Simulation summary

When NbV2Mn3Al6 [Imm2] is calculated with HISS, the mean electron effective mass is 0.73 electron masses.
We ran DFT (r2SCAN) on MgAl2Se3S [Cm] and found that its mean electron effective mass is 0.26 electron masses.
We ran hybrid DFT (HSE06) on Cu4Ge2SeS5 [P1] and found that its mean electron effective mass is 0.18 electron masses.
We ran r2SCAN+rVV10 on CrSeCl [P3m1] and found that its mean electron effective mass is 1.30 electron masses.
We ran SCAN+rVV10 on Tl2O2ClBr [Pmm2] and found that its mean electron effective mass is 0.22 electron masses.
When Hf2ZrS2Se4 [C2/m] is calculated with DFT-LDA (remark: doubtful), the mean electron effective mass is 0.46 electron masses.
When KRhSe2 [R-3m] (-2% uniaxial strain along [0001]) is calculated with MVS, the mean electron effective mass is 0.38 electron masses.
We ran DFT (r2SCAN) on Rb3ErF6 [Fm-3m] and found that its mean electron effective mass is 0.54 electron masses.
We ran r2SCAN+rVV10 on Cs4Pm3TbSe8 [R-3m] and found that its mean electron effective mass is 0.50 electron masses.
We ran SG4 on BaSrBiInS5 [Cmc2_1] and found that its mean electron effective mass is 0.28 electron masses.
When BaSrTl4Se4 [P2/m] is calculated with DFT-LDA, the mean electron effective mass is 0.41 electron masses.
When Ge2O3 [R-3] is calculated with DFT (r2SCAN), the mean electron effective mass is 1.19 electron masses.